Calculated properties

Compound  Space group  Method  Cell volume V [Å³]  Number of formula units Z
Hg4Zn4S5Se3  Cm  WC  740.8  2